Computed values

According to SevenNet-l3i5 (machine-learned potential), rhombohedral Ga$_{4}$AlP$_{2}$As$_{3}$ (space group R3m) (-1.5% biaxial strain in the (0001) plane) has a lowest optical phonon at the zone centre (negative if imaginary) of 42.62 cm⁻¹.
At the DFT-HSE06 level, vanadium on the Al site in kyanite (Al$_{2}$SiO$_{5}$) (site 2i at 0.45 0.7 0.7) shows a transition level above valence band (+2/+1) of 0.60 eV, a transition level below conduction band (+2/+1) of 7.12 eV, a transition level above valence band (+1/0) of 2.17 eV, a transition level below conduction band (+1/0) of 5.54 eV, a transition level above valence band (0/-1) of 4.90 eV and a transition level below conduction band (0/-1) of 2.81 eV.
According to PET-OMAD-S (machine-learned potential), Ca2Au3Bi (space group P6/mmm) has an elastic constant C44 of 20.94 GPa and a Poisson's ratio (Hill average) of 0.352.
According to r²SCAN+rVV10, amorphous SiN$_{0.124}$ (density 2.247 g/cm³) (remark: a learned potential made the glass) has a pressure of -2.8 GPa.
According to r²SCAN+rVV10, Pm-3m PrMg(100) on Fm-3m Cu(100) has a work of separation of 2.33 J/m², a shortest distance across of 2.78 Å and a contact potential of -1.99 eV.
According to DFT-r2SCAN, trigonal La$_{2}$PtAl$_{6}$ (space group P$\bar{3}$m1) has a permittivity at 633 nm (ε1) of -3.4 and a permittivity at 633 nm (ε2) of 24.
At the r²SCAN+rVV10, with independent particles level, orthorhombic SrPd$_{2}$Sn$_{4}$ (space group Cmcm) shows a film's extinction coefficient k at 365 nm of 2.76 and a film's refractive index n at 365 nm of 2.04.
According to DFT-r2SCAN, La2RhCu3Sn4 (space group P-4m2) has a width of hyperbolic range of 0.00 eV and a mean interband ε2 from 800 to 2500 nm of 32.